DFT results

formula & symmetry & functional & remark & result \\
\hline
orthorhombic barium disilicide & Pnma & PBEsol & - & volume of the conventional unit cell (24 atoms) 665.7 Å³ \\
cubic CrCo3 & Pm-3m & rVV10 & - & volume of the conventional unit cell (Z = 1) 42.83 Å³; volume per atom 10.71 Å³ \\
chalcopyrite AgAlS2 & I-42d & PBEsol & - & volume of the conventional unit cell (16 atoms) 330.8 Å³ \\
orthorhombic ScRuSi & Pnma & r²SCAN & - & volume of the conventional unit cell (12 atoms) 191.4 Å³ \\
cubic NiTa2 & Fm-3m & r²SCAN & - & volume of the conventional unit cell (Z = 4) 207.2 Å³ \\
tetragonal MnCo2PtNi4 & P4/mmm & MACE-MPA-0 (machine-learned potential) & - & volume of the conventional unit cell 95.12 Å³; number of formula units Z 1 \\
FeCu3C6N6 & P-31m & PBEsol & doubtful & volume of the conventional unit cell 257.1 Å³; number of formula units Z 1; volume per atom 16.07 Å³ \\
monoclinic indium monoselenide & C2/m & r2SCAN+rVV10 & - & volume of the conventional unit cell (Z = 4) 238.0 Å³ \\
trigonal LaHfSbO6 & P312 & r²SCAN & - & volume of the conventional unit cell (Z = 1) 129.9 Å³ \\
MgAu8 & I4/mmm & r²SCAN & - & volume of the conventional unit cell 313.7 Å³; number of atoms in the cell 18; volume per atom 17.43 Å³ \\
spinel zinc indate & - & PBEsol & - & volume of the conventional unit cell (56 atoms) 710.4 Å³; volume per atom 12.69 Å³ \\
monoclinic HgZnSTe & Cm & PBE & - & volume of the conventional unit cell 448.8 Å³; number of formula units Z 4; volume per atom 28.05 Å³ \\